DFT results

LiGa (Fd-3m) was studied in r2SCAN meta-GGA, where its unit-cell volume (16 atoms) equals 234.8 Å³ and its volume per atom equals 14.68 Å³. Ba2GaSn6 (Fm-3m, cubic) was studied in r2SCAN meta-GGA, where its unit-cell volume (Z = 4) equals 1124 Å³. Hf6IrSb2 (P-62m, hexagonal) was studied in r2SCAN meta-GGA, where its unit-cell volume (Z = 1) equals 189.6 Å³. VFeRuSi (F-43m) was studied in r2SCAN meta-GGA, where its unit-cell volume equals 194.9 Å³, its number of atoms in the cell equals 16 and its volume per atom equals 12.18 Å³. AgCu2BiF8 (I-4, tetragonal) was studied in DFT (PBEsol), where its unit-cell volume (24 atoms) equals 318.4 Å³ and its volume per atom equals 13.27 Å³. Within SG4, SrPbTe2 (P4/mmm) is found to have a unit-cell volume of 138.6 Å³ and a number of formula units Z of 1. Within r2SCAN meta-GGA, Ho4Ni3Zn (Pmm2, orthorhombic) is found to have a unit-cell volume of 160.0 Å³ and a number of formula units Z of 1. Within HSE06+D3, alpha-ZrNCl (Pmmn) is found to have a unit-cell volume of 113.6 Å³, a number of atoms in the cell of 6 and a volume per atom of 18.93 Å³. Within DFT (PBE), Ta3SnS6 (P63/mcm, hexagonal) is found to have a unit-cell volume of 429.9 Å³ and a number of formula units Z of 2. Within DFT (PBEsol), W2Si (Fddd) is found to have a unit-cell volume (48 atoms) of 686.4 Å³ and a volume per atom of 14.30 Å³. Within DFT (PBEsol), ThHgPb (P4/nmm, tetragonal) is found to have a unit-cell volume (6 atoms) of 167.9 Å³. MgZn2Te3 (P3m1, trigonal) was studied in PET-OMAD-S (machine-learned potential), where its unit-cell volume (6 atoms) equals 178.1 Å³. Within r2SCAN meta-GGA, Sc5AlSb6 (R3) is found to have a unit-cell volume (hexagonal axes) of 1117 Å³ and a number of atoms in the cell of 36. LiAgPb2Br6 (R3, rhombohedral) was studied in r2SCAN meta-GGA, where its unit-cell volume (hexagonal axes) equals 930.5 Å³, its number of atoms in the cell equals 30 and its volume per atom equals 31.02 Å³. Pt9Si (Cmcm, orthorhombic) was studied in r2SCAN meta-GGA, where its unit-cell volume equals 615.2 Å³ and its number of atoms in the cell equals 40. 4H-germanium was studied in GFN1-xTB (tight binding), where its unit-cell volume equals 195.0 Å³, its number of atoms in the cell equals 8 and its volume per atom equals 24.38 Å³. Within r2SCAN+rVV10, chalcopyrite CuInS2 (I-42d) is found to have a unit-cell volume of 335.0 Å³ and a number of formula units Z of 4. GeSi7C8 (P3m1, trigonal) was studied in PET-MAD-S 1.6 (machine-learned potential), where its unit-cell volume equals 168.8 Å³, its number of formula units Z equals 1 and its volume per atom equals 10.55 Å³. Within r2SCAN meta-GGA, Ta3W2Mo (Cmmm, orthorhombic) is found to have a unit-cell volume of 401.5 Å³ and a number of formula units Z of 4. Within HSE12s, TiMoSi4C6 (Pmm2) is found to have a unit-cell volume (12 atoms) of 132.4 Å³. Within DFT (PBEsol), SrCu2 (P6/mmm) is found to have a unit-cell volume of 63.73 Å³ and a number of atoms in the cell of 3. Within r2SCAN+rVV10, CaMn2P2 (P-3m1) is found to have a unit-cell volume (Z = 1) of 96.45 Å³. Ca2OS (R-3m, rhombohedral) was studied in HSE06 hybrid DFT, where its unit-cell volume (hexagonal axes, Z = 3) equals 218.0 Å³ and its volume per atom equals 18.17 Å³. Zr2TiGeO8 (Cmmm) was studied in r2SCAN meta-GGA, where its unit-cell volume (Z = 2) equals 272.6 Å³ and its volume per atom equals 11.36 Å³.